DFT results

a film of β-Mo$_2$N(001) on cubic CaO(100) was studied in r²SCAN+rVV10 with HSE06 band edges (remark: this method failed a lab check: a barrier's change between two metals on one substrate), where its electron barrier equals 1.49 eV and its hole barrier equals 3.82 eV.
Within r²SCAN with HSE06 band edges, a Cr$_3$Si/β-Ga$_2$O$_3$(100) stack (remark: this method failed its lab check) is found to have an electron barrier of 0.29 eV and a hole barrier of 3.90 eV.
a film of cubic LaSe(100) on cubic Mg$_2$Sn(111) was studied in r²SCAN+rVV10 with HSE06 band edges (remark: this method failed a lab check: a barrier's change between two metals on one substrate), where its electron barrier equals -0.142 eV and its hole barrier equals 0.183 eV.
Within r²SCAN+rVV10 with HSE06 band edges, P-3m1 Ta2C(01-11) on I-42d AgGaTe2(103) (remark: this method failed a lab check: a barrier's change between two metals on one substrate) is found to have an electron barrier of 0.29 eV and a hole barrier of 0.77 eV.